We ran r²SCAN, with a core hole on hexagonal Hf2Al3C4 (space group P6_3/mmc) (element: Al) and found that its site-averaged aluminum 2p3/2 XPS binding energy calculated with a core hole is 73.15 eV and its maximum Al 2p3/2 BE difference between sites is 0.05 eV.